1. intermetallic Ta<sub>3</sub>V (Fm-3m): DFT (PBE) (remark: doubtful: it includes the strain energy of another functional's geometry) mixing enthalpy (reference states: V and Ta, both in space group Im-3m) 49.57 meV/atom